formula & space group & system & theory & remark & result \\
\hline
SiSe$_{2}$ & P2$_{1}$/c & Se-on-Si antisite, on the 4e position, fractional coordinates 0.12, 0.06, 0.12 & r2SCAN+rVV10 with HSE06 band edges & further charges may be stable & unpaired electron number in the q = +2 state 0.00; unpaired electron number in the q = 0 state 0.00; unpaired electron number in the q = -1 state 1; unpaired electron number in the q = -2 state 0.00 \\
Mg$_{2}$GeSe$_{4}$ & Pnma & Li substitutional on Mg, multiplicity 4, Wyckoff letter c, fractional position 0.23, 0.25, 0.5 & r2SCAN with HSE06 band edges & - & unpaired electron number in the q = +1 state 0.00; unpaired electron number in the q = 0 state 1; unpaired electron number in the q = -1 state 0.00 \\